DFT results

Calculations on AlGaH6 (space group Imma) with DFT-PBEsol yield a cell volume V of 379.0 Å³ and a number of formula units Z of 4. With DFT-PBE, we obtain for Rb$_{2}$CaZnF$_{6}$ (space group P4/mmm, no. 123) a cell volume V of 165.9 Å³, a number of formula units Z of 1 and a volume per atom of 16.59 Å³. Calculations on Sr$_{2}$Pd (space group I4/mmm, no. 139) with DFT (LDA) yield a unit cell volume (Z = 2) of 189.1 Å³. With rigid-ion Morse (force field), we obtain for Sn$_{3}$SiO$_{8}$ (space group P3m1, no. 156) a conventional cell volume of 306.7 Å³ and a number of formula units Z of 1. Calculations on Ca$_{7}$BeGe$_{16}$O$_{40}$ (space group Cm, no. 8) with r²SCANh yield a unit cell volume (Z = 2) of 1370 Å³. With LC-ωPBE, we obtain for BeZnSi$_{2}$P$_{4}$ (space group I$\bar{4}$, no. 82) a volume of the conventional unit cell of 276.6 Å³ and a number of formula units Z of 2. With r²SCAN+rVV10, we obtain for Na$_{2}$ZnSe$_{2}$ (space group Ibam, no. 72) a cell volume V (20 atoms) of 462.4 Å³. With DFT-PBEsol, we obtain for BaPb (space group Cmcm, no. 63) a cell volume of 322.6 Å³, a number of formula units Z of 4 and a volume per atom of 40.32 Å³. With DFT-r2SCAN, we obtain for NaCuBrI (space group P3m1) a unit-cell volume of 123.7 Å³ and a number of atoms in the cell of 4. Calculations on Heusler Co$_{2}$MnSi (space group Fm$\bar{3}$m, no. 225) with rVV10 yield a unit cell volume (Z = 4) of 180.2 Å³. Calculations on cubic perovskite lead zirconate with DFT-HSE06 yield a volume of the conventional unit cell of 71.40 Å³, a number of formula units Z of 1 and a volume per atom of 14.28 Å³. With r²SCAN+rVV10, we obtain for CrMoSe$_{4}$ (space group P$\bar{6}$m2, no. 187) a conventional cell volume (6 atoms) of 123.5 Å³ and a volume per atom of 20.59 Å³. Calculations on ordered Ti$_{0.5}$Zr$_{0.5}$Si$_{2}$ (space group Amm2, no. 38) with DFT-PBE yield a conventional cell volume (12 atoms) of 188.1 Å³. Calculations on AuInO$_{2}$ (space group R$\bar{3}$m, no. 166) with r²SCANh yield a unit cell volume (hexagonal axes, Z = 3) of 175.5 Å³ and a volume per atom of 14.63 Å³. Calculations on TmNi4Ge (space group Cmmm) with DFT-r2SCAN yield a unit-cell volume (12 atoms) of 161.3 Å³. Calculations on V5Si (space group Cmmm) with PET-MAD-S 1.6 (machine-learned potential) yield a unit cell volume of 158.0 Å³, a number of formula units Z of 2 and a volume per atom of 13.16 Å³. With DFT-r2SCAN, we obtain for Zr$_{6}$PtBi$_{2}$ (space group P$\bar{6}$2m, no. 189) a unit cell volume of 205.0 Å³ and a number of formula units Z of 1. With PET-OMat-S (machine-learned potential), we obtain for Zr$_{8}$Rh (space group I4/mmm, no. 139) a unit-cell volume of 388.6 Å³ and a number of formula units Z of 2. Calculations on Ta$_{2}$MoOs (space group Fm$\bar{3}$m, no. 225) with PET-OMat-S (machine-learned potential) yield a unit cell volume (Z = 4) of 263.2 Å³ and a volume per atom of 16.45 Å³. Calculations on monoclinic scandium oxyfluoride with DFT-HSE06 yield a unit cell volume (12 atoms) of 137.5 Å³. Calculations on RhCo3Ag3Cu (space group P-4m2) with SevenNet-l3i5 (machine-learned potential) yield a conventional cell volume of 113.4 Å³ and a number of atoms in the cell of 8. Calculations on CaAuSi (space group P4/nmm) with DFT-r2SCAN yield a cell volume V of 130.0 Å³, a number of atoms in the cell of 6 and a volume per atom of 21.67 Å³. Calculations on CaNiO$_{3}$ (space group Pnma, no. 62) with DFT-r2SCAN yield a unit-cell volume (20 atoms) of 201.0 Å³ and a volume per atom of 10.05 Å³. Calculations on PbPtO4 (space group P2/m) with SevenNet-l3i5 (machine-learned potential) yield a cell volume (6 atoms) of 79.46 Å³. With TM, we obtain for ordered Ta$_{2}$Si$_{0.25}$Ge$_{0.75}$ (space group P422, no. 89) a cell volume (12 atoms) of 197.2 Å³. Calculations on Ga$_{2}$Al$_{3}$P$_{5}$ (space group I$\bar{4}$m2, no. 119) with DFT-r2SCAN yield a volume of the conventional unit cell of 408.8 Å³ and a number of formula units Z of 2. Calculations on HfTiGeSi3 (space group C2) with PET-OMat-S (machine-learned potential) yield a unit cell volume of 188.9 Å³, a number of formula units Z of 2 and a volume per atom of 15.74 Å³. Calculations on ordered In$_{0.2}$Al$_{0.8}$Sb (space group I$\bar{4}$m2, no. 119) with r²SCAN+D3(BJ)-ATM yield a cell volume of 603.2 Å³ and a number of atoms in the cell of 20. With optB86b-vdW, we obtain for YCu$_{5}$ (space group F$\bar{4}$3m, no. 216) a cell volume (24 atoms) of 342.9 Å³. With r²SCAN+rVV10, we obtain for silicon ditelluride (space group P4$_{2}$/nmc, no. 137) a cell volume of 188.9 Å³ and a number of formula units Z of 2. With GFN1-xTB (tight binding), we obtain for Ga7As6Sb (space group I-4m2) a unit-cell volume of 693.8 Å³ and a number of formula units Z of 2. Calculations on Bi7PS12 (space group Pm) with HSE06+D3 yield a unit cell volume (20 atoms) of 494.1 Å³ and a volume per atom of 24.70 Å³.